We ran HSE06 on LaYO3 (P6/mmm) and found that its unit cell volume is 204.3 Å³, its number of formula units Z is 2 and its volume per atom is 20.43 Å³. When ThV(BO3)2 (No. 148) is calculated with r2SCAN+U, the volume of the conventional unit cell (hexagonal axes) is 343.8 Å³ and the number of formula units Z is 3. We ran PBEsol on rock-salt SnSe (Fm-3m) and found that its volume of the unit cell (8 atoms) is 209.3 Å³. We ran r2SCAN on InGa5P6 (No. 115) and found that its unit cell volume (Z = 1) is 253.3 Å³. When PbY2TiTa2O12 (No. 2) is calculated with r2SCAN, the volume of the unit cell is 442.1 Å³, the number of formula units Z is 2 and the volume per atom is 12.28 Å³. We ran r2SCAN-L on CdBe2S2Se (No. 160) and found that its unit cell volume (hexagonal axes) is 334.2 Å³ and its number of atoms in the cell is 18. When Cu (Fm-3m) is calculated with MEAM (force field), the conventional cell volume is 47.17 Å³ and the number of atoms in the cell is 4. We ran PBEsol on B2 CsCl and found that its unit cell volume is 67.33 Å³ and its number of atoms in the cell is 2.